DFT results

| crystal | space group | theory | result |
|---|---|---|---|
| CoMo₂Ti₃ | P4/mmm | MACE-MPA-0 (machine-learned potential) | unit-cell volume (Z = 1) 89.89 Å³ |
| Cr₂O₄Si | Fddd | optB88-vdW | unit-cell volume (Z = 8) 613.8 Å³ |
| Cu₂O₁₁Te₂W₄ | Cmcm | r²SCAN | unit cell volume 1208 Å³; number of formula units Z 4 |
| NaSc3Br8 | Cmc21 | r2SCAN+rVV10 | unit cell volume (48 atoms) 1349 Å³ |
| NaBa4Pu3O12 | C2/m | r²SCAN | volume of the conventional unit cell 656.8 Å³; number of formula units Z 2 |
| K3NaN4I2 | Cm | PET-MAD-S 1.6 (machine-learned potential) | unit cell volume 539.7 Å³; number of formula units Z 2; volume per atom 26.99 Å³ |
| CsYZnTe3 | Cmcm | r2SCAN+rVV10 | cell volume V (24 atoms) 853.7 Å³; volume per atom 35.57 Å³ |
| D022 TaAl3 | I4/mmm | LAK | unit cell volume 127.1 Å³; number of formula units Z 2 |
| GeSb₃Zr₅ | P6₃/mcm | r²SCAN | volume of the conventional unit cell (18 atoms) 381.6 Å³ |
| AuCa₂Rh₃ | R-3m | GGA-PBEsol | unit cell volume (hexagonal axes) 322.2 Å³; number of atoms in the cell 18 |
| PPd₄ | I4₁/a | r²SCAN | volume of the unit cell 296.3 Å³; number of formula units Z 4 |
| HfSn3O8 | C2/m | SevenNet-l3i5 (machine-learned potential) | volume of the conventional unit cell (24 atoms) 303.9 Å³ |
| InKPt₂ | I-42d | r²SCAN | unit cell volume (Z = 4) 361.3 Å³ |
| Ge₂Ir₇Si₂ | P3m1 | GGA-PBEsol | conventional cell volume (11 atoms) 164.7 Å³ |
| CaLa₇Si₈Te₂₄ | R3 | r2SCAN+rVV10 | unit cell volume (hexagonal axes) 4252 Å³; number of formula units Z 3; volume per atom 35.43 Å³ |
| CoNb₂O₆ | Pbcn | PBE+U | volume of the unit cell (36 atoms) 421.9 Å³; volume per atom 11.72 Å³ |
| AgHg₂Pu₅ | I4/mcm | r²SCAN | unit cell volume 863.4 Å³; number of formula units Z 4 |
| Co₂Ge₄Y | Pnma | r²SCAN | volume of the conventional unit cell 434.3 Å³; number of formula units Z 4; volume per atom 15.51 Å³ |
| InTaO3 | R-3 | r²SCAN | volume of the conventional unit cell (hexagonal axes, Z = 6) 528.6 Å³; volume per atom 17.62 Å³ |
| Cl₃Sc | R-3 | vdW-DF2 | unit-cell volume (hexagonal axes, Z = 6) 657.1 Å³ |
| TiTe4 | P4/mcc | r²SCAN | cell volume 302.7 Å³; number of formula units Z 2 |
| Sb₂SnZn | I-42d | MACE-MPA-0 (machine-learned potential) | conventional cell volume (Z = 4) 515.0 Å³ |
| C₂SiW | R3m | GGA-PBEsol | unit cell volume (hexagonal axes, Z = 3) 138.4 Å³; volume per atom 11.54 Å³ |
| Ga₃O₆Sc | R3 | r²SCAN | volume of the unit cell (hexagonal axes) 306.6 Å³; number of atoms in the cell 30 |